Within PET-OMat-S (machine-learned potential), ZrFe2Sb (zirconium iron antimonide) (space group P63/mmc) (remark: not the ground state; without LO-TO splitting) is found to have an ω_max(Γ) of 236 1/cm.
MgTiGa2 intermetallic (space group P4/mmm) was studied in HSE (remark: without LO-TO splitting), where its ω_max(Γ) equals 328 1/cm.
ZrNbN2 (zirconium niobium nitride) (space group P4/mmm) (strained +1.12% in shear between [110] and [001]) was studied in optB88-vdW (remark: without LO-TO splitting), where its ω_max(Γ) equals 500 1/cm.
fluorite-type PtAl2 (space group Fm-3m) (+1.12% shear strain between [001] and [110]) was studied in MEAM (force field) (remark: without LO-TO splitting), where its ω_max(Γ) equals 404 1/cm.
CaBi2S4 (space group R-3m) was studied in SevenNet-l3i5+D3(BJ) (machine-learned potential) (remark: without LO-TO splitting), where its ω_max(Γ) equals 268 1/cm.
Within GGA-PBEsol, ScPb2NbO6 (scandium lead niobium oxide) (space group Amm2) (remark: without LO-TO splitting) is found to have an ω_max(Γ) of 733 1/cm.
RbNaTiO3 (rubidium sodium titanium oxide) (space group C2/c) was studied in r²SCAN (remark: without LO-TO splitting), where its ω_max(Γ) equals 813 1/cm.
VWRhNi intermetallic (space group Pmmm) was studied in HSE (remark: without LO-TO splitting), where its ω_max(Γ) equals 275 1/cm.
YPd3Ga4 intermetallic (space group P4/mmm) was studied in GGA-PBEsol (remark: without LO-TO splitting), where its ω_max(Γ) equals 222 1/cm.
Within r2SCAN+U, vistepite (Mn4SnH2Si4B2O18) (remark: without LO-TO splitting) is found to have an ω_max(Γ) of 3492 1/cm.
Ca2Sb2O2Se3 (space group C2/m) was studied in r²SCAN (remark: without LO-TO splitting), where its ω_max(Γ) equals 607 1/cm.
Within MACE-MPA-0 (machine-learned potential), CaZrIr2 intermetallic (space group P4/mmm) (remark: without LO-TO splitting) is found to have an ω_max(Γ) of 228 1/cm.